Computed values

orthorhombic barium indium oxide, Lu_Ba center
functional: a hydrogen-like model (on r2SCAN's band mass)
remark: a hydrogen-like estimate
HSE06 donor charge transition level below the conduction band minimum: 0.02 eV
deepest defect level from the nearest band edge (HSE06): 0.02 eV

RhNiB (F-43m, cubic)
functional: r²SCAN
g(E_F): 0.68 per eV per atom

wurtzite-stannite copper cadmium germanium sulfide (Pmn2_1, orthorhombic), n-type conduction
functional: HSE06+SOC
largest ratio of power factor to scattering time at 900 K with a thermopower of at least 100 μV/K in magnitude: 8.4 ×10¹⁰ W/(m K² s)

LuPb3 (Pm-3m)
functional: r²SCAN
5d orbital population per Lu atom (occupied states): 2.0
centre of gravity of the occupied Lu 5d states with respect to the Fermi energy: -2.80 eV
4f orbital population per Lu atom (occupied states): 14
centre of gravity of the occupied Lu 4f states with respect to the Fermi energy: -6.29 eV
6s orbital population per Pb atom (occupied states): 1.7
centre of gravity of the occupied Pb 6s states with respect to the Fermi energy: -8.49 eV

MnIn2F8 (C2/m), at 300 K
functional: r2SCAN+U
heat-carrier mean free path (median): 7.8 nm
median group velocity of heat-carrying phonons: 2.4 km s⁻¹
median relaxation time of heat-carrying phonons: 3.0 ps

Al5Mo (R-3c, rhombohedral)
functional: r²SCAN
⟨q_Bader⟩(Mo): -1.96 e
⟨q_Bader⟩(Al): 0.39 e

Ag7Cd (Fmmm)
functional: HSE06
heat of formation: -0.04 eV per atom

AlPdPt2 (Fmmm, orthorhombic)
functional: PBEsol
density of states within about 0.4 eV of the Fermi energy: 0.554 states/eV per atom

LuBr2Cl (P1, triclinic)
functional: rVV10
bulk modulus B: 15 GPa

BaAu2SnSe3S (P1)
functional: r2SCAN+rVV10
calculated VBM–CBM gap: 0.88 eV

SbTe2 (C2/m, monoclinic)
functional: r2SCAN+D4
bulk modulus B: 18 GPa

EuSrH2I2 (P4mm, tetragonal)
functional: r2SCAN+rVV10
CBM effective mass: 0.42 m₀

TiMnIrSi (F-43m)
functional: r2SCAN shifted to the HSE06 gap
α_dir(589 nm): 0.027 per μm
theoretical maximum power conversion efficiency of a 0.5 μm thick solar cell from direct absorption: 8.4 %

Zn3CdS4 (P-43m, cubic)
functional: r²SCAN
splitting of the top two valence bands: 0.00 eV

Np3YCs4S8 (R-3m, rhombohedral)
functional: r2SCAN+rVV10
CBM effective mass: 0.45 m₀

α-GeTe (R3m), Al on Ge's site
functional: r2SCAN+rVV10 with HSE06 band edges
zero-phonon transition energy for hole capture by the q = -1 defect: 0.38 eV
relaxation energy for hole capture in charge state -1: 0.10 eV
average phonon energy for hole capture in charge state -1: 16 meV
lower bound on the HR factor for hole capture at charge -1: 6.1
classical energy barrier for hole capture by multiphonon emission at charge -1: 0.20 eV
vertical emission energy for radiative hole capture by the -1 state: 0.28 eV

Zr3Te4S2 (P3m1, trigonal)
functional: r2SCAN+rVV10
shortest Zr–S bond length: 2.57 angstrom
shortest Zr–Te bond length: 2.89 angstrom

(100) CaBe2Ge2-type Ni2PrAs2 surface, spin-unpolarized
functional: r²SCAN
vacuum work function: 4.01 eV

NpCu2Li2Te4 (C2/m, monoclinic)
functional: r2SCAN+rVV10
V/N: 25.4 Å³/atom

vanadium(IV) oxide (Pnnm, orthorhombic), keeping the MnO2 lattice
functional: PBEsol
magnetization M: 0.33 μ_B/atom

Mg3MnO2(BO3)2 (C2/m)
functional: r2SCAN+U and HSE06
position of the strongest infrared absorption band: 1432 cm-1
integrated intensity of the strongest infrared absorption band: 2171 km/mol
total IR intensity: 11128 km/mol
ω_LO,max: 1519 cm-1

Rh5HfSi (P4/mmm, tetragonal)
functional: r²SCAN
V_zz at the Hf nucleus: -0.72 ×10²¹ V/m²
EFG asymmetry parameter η at the Hf site: 0.00
modulus of the hafnium nuclear quadrupole coupling e²Qq/h: 58.3 MHz
Hf NQR frequency ν_NQR (highest line): 12.5 MHz
V_zz at the Si nucleus: 1.17 ×10²¹ V/m²
EFG asymmetry parameter η at the Si site: 0.00

Bi4Sc5Se (C2/m, monoclinic), spin-orbit: if heavy
functional: Eliashberg theory (on r2SCAN's linear response, with PBEsol's spin-orbit correction)
isotropic Eliashberg T_c: 0.0 K
anisotropic Migdal–Eliashberg critical temperature T_c (r²SCAN, SOC-corrected where applicable): 0.0 K
electron-phonon coupling parameter λ_el-ph: 0.22
logarithmic average phonon frequency ω_log in r2SCAN, including any spin-orbit correction: 15.8 meV
Sommerfeld constant from r2SCAN with any spin-orbit coupling correction included: 9.56 mJ/(mol K²)
λ_ep⟨(ħω)²⟩ in r²SCAN, including any correction for spin–orbit coupling: 74 meV²

BaLa2O4 (Pnma), holes
functional: r2SCAN+SOC
S at carrier concentration 1e+18 cm⁻³ and T = 300 K: 698 μV K⁻¹
S at carrier concentration 1e+19 cm⁻³ and T = 300 K: 500 μV K⁻¹
S at carrier concentration 1e+20 cm⁻³ and T = 300 K: 304 μV K⁻¹
S at carrier concentration 1e+21 cm⁻³ and T = 300 K: 126 μV K⁻¹

(H3O)Sc(H5O2)F5·2H2O (Pc, monoclinic)
functional: r2SCAN+rVV10
shortest O–H bond length: 0.98 angstrom
shortest H–F bond length: 1.50 angstrom
shortest Sc–F bond length: 1.99 angstrom

LuRu on amorphous ZrO2
functional: r2SCAN with HSE06 band edges
remark: a learned potential made the glass; doubtful
Schottky barrier to the valence band: 4.28 eV

Ni2ZrSi3 (I4/mmm, tetragonal)
functional: r²SCAN
bulk modulus B: 173 GPa

NiRhSn2 (Pnnm)
functional: r²SCAN
5p orbital population per Sn atom (occupied states): 2.5
centre of gravity of the occupied Sn 5p states with respect to the Fermi energy: -3.24 eV

Ga4SrBaO8 (Imm2, orthorhombic)
functional: HSE06
electronic contribution to the dielectric constant: 3.11
refractive index (RI): 1.76
optical anisotropy Δn: 0.040
sub-bandgap reflectance: 0.076
clamped-ion polarisability: 20.3 Å³ per formula unit

tetrapotassium decachloro-μ-oxodiruthenate (I4/mmm, tetragonal)
functional: GW (G0W0@r2SCAN)
calculated VBM–CBM gap: 2.29 eV

Ba2Sr4As3O2 (I4/mmm)
functional: r2SCAN+rVV10
⟨q_Bader⟩(Ba): 1.34 e
⟨q_Bader⟩(Sr): 1.43 e
⟨q_Bader⟩(As): -1.81 e
⟨q_Bader⟩(O): -1.50 e

a-O-Hf-Si-N (18.2 at.% Hf, 18.2 at.% Si and 18.2 at.% N, balance O), O_N center, mean of the individual site values
functional: HSE06
remark: this method failed its lab check in oxides; a learned potential made the glass
trap level E_t − E_v (-/+): 3.61 eV
trap depth E_c − E_t (-/+): 0.78 eV